Simulation summary

compound & symmetry & method & cohesive energy E$_c$ [eV/atom] & ρ$_{calc}$ [g cm⁻³] & formation energy per atom including spin-orbit coupling [eV/atom] \\
\hline
Np$_3$P$_4$ & I-43d & r2SCAN & 5.04 & 9.68 & -1.245 \\